First-principles data

Q: What does r²SCAN0 give for orthorhombic Ca₂HfO₄ (#55)?
A: The volume is 13.0 Å³/atom.

Q: What does r²SCAN+rVV10 shifted to the HSE06 gap give for Tl2PtAs2S6 (P-3)?
A: The theoretical onset above band gap is 0.44 eV, the onset of direct absorption at 10 per μm is 2.13 eV, the direct absorption at 589 nm is 8.1 per μm and the efficiency of an ideal solar cell 0.5 μm thick by direct absorption is 17.6 %.

Q: What does r2SCAN meta-GGA give for cubic Cr₄ScW (#216)?
A: The interband ε2 (0.5 eV) is 17, the interband ε2 (0.75 eV) is 22, the interband ε2 (1 eV) is 26, the interband ε2 (1.25 eV) is 35, the interband ε2 (1.5 eV) is 48 and the interband ε2 (2 eV) is 49.

Task: estimate the r2SCAN meta-GGA result for hexagonal Ag₃Ca (#194).
Answer: colour CIELAB (L*) 95, colour CIELAB (a*) -1, colour CIELAB (b*) 5 and colour CIELAB (C*) 5

Task: estimate the r2SCAN meta-GGA result for monoclinic CrSe₄TiV (#8) (at 600 K).
Answer: median free path (heat carriers) 17 nm, median speed (heat carriers) 2.5 km/s and median lifetime (heat carriers) 6.4 ps

Q: What does PBEsol+DMFT at 600 K with a fixed double counting give for cubic Laves phase Co₂Lu (#227)?
A: The magnetic ions' share of the states at the poorer edge of the gap by DMFT, taken as 0 if there is no gap or a wide band sets it is 0.00 %.

Q: What does r2SCAN meta-GGA give for trigonal CuPt₂Si₂Sr (#164)?
A: The unscreened plasma energy of free electrons is 5.94 eV, the least unscreened plasma energy over polarisations is 1.21 eV, the lowest plasmon is 15.17 eV, the plasmonic quality −ε1/ε2 at 633 nm is 0.41 and the sunlight absorbed by an opaque piece is 36 %.

Task: estimate the r2SCAN meta-GGA result for rhombohedral Mo₃S₄ (#148).
Answer: highest phonon energy 50 meV

Task: estimate the rev-vdW-DF2 result for NbPt2SSe5 (P3m1).
Answer: volume 21.2 Å³/atom

Q: What does r2SCAN meta-GGA give for tetragonal AlMgSc₂ (#123)?
A: The unscreened plasma energy of free electrons is 3.50 eV, the least unscreened plasma energy over polarisations is 2.70 eV, the lowest plasmon is 13.28 eV, the plasmonic quality −ε1/ε2 at 633 nm is 0.38, the sunlight absorbed by an opaque piece is 40 % and the daylight through a 10 nm film is 31 %.

Q: What does r2SCAN meta-GGA give for the (010) surface of CrB-type LaGa (Cmcm)?
A: The surface energy is 0.55 J/m2.

Q: What does r2SCAN meta-GGA give for Sc3Au2Ga (P4/mmm)?
A: The states at Fermi level with spin-orbit coupling is 0.56 per eV per atom.